AlCuTeS (space group I2_12_12_1, #24) by r2SCAN+rVV10 -> volume of the conventional unit cell (Z = 4) 357.4 Å³
ScHfCoNi (space group F-43m) by r²SCAN -> volume of the conventional unit cell 252.5 Å³, number of atoms in the cell 16
TiSc4RbB8O2 (space group R-3m, #166) by r2SCAN+rVV10 -> volume of the conventional unit cell (hexagonal axes, Z = 3) 516.0 Å³, volume per atom 10.75 Å³
In2Cd2AuRu (space group P4/mmm, #123) by HSE06 -> volume of the conventional unit cell (Z = 4) 540.2 Å³, volume per atom 22.51 Å³
lead tetroxide (space group P4_2/mbc, #135) by r2SCANh -> volume of the conventional unit cell (Z = 4) 521.1 Å³, volume per atom 18.61 Å³
Zr2GeSiO8 (space group I-4, #82) by LDA -> volume of the conventional unit cell 236.0 Å³, number of atoms in the cell 24
Ga3CuTi3 (space group C2/m, #12) by PET-OMat-S (machine-learned potential) -> volume of the conventional unit cell 437.9 Å³, number of formula units Z 4
PtSr2O2F2 (space group I4/mmm, #139) by SevenNet-l3i5 (machine-learned potential) -> volume of the conventional unit cell 219.4 Å³, number of formula units Z 2, volume per atom 15.67 Å³
SiSn (space group Pm-3m, #221) by PET-OMAD-S (machine-learned potential) -> volume of the conventional unit cell 40.95 Å³, number of atoms in the cell 2, volume per atom 20.48 Å³
AuLa4Te3 (space group Cmmm, #65) by r2SCAN+rVV10 -> volume of the conventional unit cell (Z = 2) 527.2 Å³, volume per atom 32.95 Å³
Ga2Zn5La (space group Immm, #71) by r²SCAN -> volume of the conventional unit cell (Z = 2) 284.9 Å³
Cd5MgSe6 (space group P3m1, #156) by r²SCAN -> volume of the conventional unit cell 341.3 Å³, number of atoms in the cell 12
ZnAgMg2 (space group Fm-3m, #225) by PET-OMAD-S (machine-learned potential) -> volume of the conventional unit cell (16 atoms) 278.4 Å³
delta-Al3Pd2 by PET-OMat-S (machine-learned potential) -> volume of the conventional unit cell 81.31 Å³, number of atoms in the cell 5
Ca4AsSbO (space group I4mm) by PBEsol -> volume of the conventional unit cell 331.4 Å³, number of formula units Z 2
cubic iron diselenide by r²SCAN -> volume of the conventional unit cell 192.1 Å³, number of atoms in the cell 12, volume per atom 16.01 Å³
Pd5P (space group Cmcm, #63) by r²SCAN -> volume of the conventional unit cell 350.2 Å³, number of atoms in the cell 24, volume per atom 14.59 Å³
AgMn2GaTe4 (space group I-42m) by PBEsol -> volume of the conventional unit cell (Z = 2) 467.5 Å³, volume per atom 29.22 Å³
TiHfSi2 (space group P2_1/m, #11) by MACE-MPA-0 (machine-learned potential) -> volume of the conventional unit cell 128.1 Å³, number of formula units Z 2
Co10B4CTe (space group I422, #97) by PBE -> volume of the conventional unit cell 300.4 Å³, number of formula units Z 2, volume per atom 9.387 Å³
dhcp aluminium (space group P6_3/mmc, #194) by PBEsol -> volume of the conventional unit cell (4 atoms) 65.01 Å³
Co2RbF7 (space group Amm2, #38) by r2SCAN+U -> volume of the conventional unit cell 303.6 Å³, number of atoms in the cell 20, volume per atom 15.18 Å³
kesterite-type SnHgCu2S4 by PBE -> volume of the conventional unit cell 353.7 Å³, number of atoms in the cell 16
CuNb2Sb3 (space group P-4m2) by PET-MAD-S 1.6 (machine-learned potential) -> volume of the conventional unit cell (Z = 1) 119.8 Å³, volume per atom 19.97 Å³
GaInN2 (space group P3m1, #156) by PBEsol -> volume of the conventional unit cell 53.41 Å³, number of formula units Z 1
zircon-type hafnium orthosilicate by PBE -> volume of the conventional unit cell (Z = 4) 267.2 Å³
TlMo3Te3 (space group P6_3/m, #176) by PBEsol -> volume of the conventional unit cell (Z = 2) 350.8 Å³
TaCoNiGa (space group P-42m) by PBEsol -> volume of the conventional unit cell 204.3 Å³, number of atoms in the cell 16
Ta2Be10C7 (space group P-3m1) by r2SCAN+rVV10 -> volume of the conventional unit cell (Z = 1) 146.1 Å³, volume per atom 7.690 Å³
MgNaSb (space group P4/nmm, #129) by PBE+D4 (remark: doubtful: the cell isn't fully relaxed) -> volume of the conventional unit cell 164.2 Å³, number of formula units Z 2
cubic sodium tantalum oxide (space group Pm-3m, #221) by CHGNet 0.3.0 (machine-learned potential) -> volume of the conventional unit cell (5 atoms) 63.16 Å³
ZnSn3O4 (space group P4mm) by MACE-MPA-0+D3(BJ) (machine-learned potential) -> volume of the conventional unit cell 137.5 Å³, number of atoms in the cell 8, volume per atom 17.18 Å³